crystal	symmetry	system	functional	remark	E_surf [J m⁻²]
LaPd2GaGe	P4/nmm	(100) surface, 8.6 Å film	r2SCAN+rVV10	-	1.43
cubic TiTaFeCo	F4̄3m	(110) surface plane, d_slab = 8.4 Å	r2SCAN+rVV10	doubtful	2.85
orthorhombic Ti₆Ru₅Ir	Immm	(001) surface plane, d_slab = 12.9 Å	HISS	doubtful: it includes the strain energy of another functional's geometry	3.08
rhombohedral Bi₆NbO₁₂	R3̄	(112̄0) surface plane	DFT-r2SCAN	-	0.33
orthorhombic TiSnS₃Se	Imm2	(110) surface plane, d_slab = 15.1 Å	DFT-r2SCAN	-	0.29
rhombohedral GaAl₄Sb₅	R3m	(112̄0) surface plane	DFT-r2SCAN	-	0.63
B-type Sc₂O₃	-	(010) surface plane, terminated by Sc₂O₃ over Sc₂O₃	DFT-r2SCAN	-	1.71
Ni2B	I4/mcm	(110) surface, ending in half a plane of Ni over Ni	DFT-r2SCAN	-	2.73
Ge2(CN2)3	R-3c	(0001) surface	DFT-r2SCAN	-	0.32
Sc3S2	R-3c	(0001) surface, 8.8 Å film	DFT-r2SCAN	-	1.30
Mn2CoBe	P42/mnm	(210) surface	DFT-r2SCAN	-	2.18
tetragonal MgZn₃Se₄	I4̄2m	(102) surface plane, terminated by MgZn₃Se₄ over MgZn₃Se₄	DFT-r2SCAN	-	0.45